At the PBEsol+DMFT level, GaCo₃Ge₂ [P6/mmm] shows a Sommerfeld constant of 15.870 mJ/(mol K²).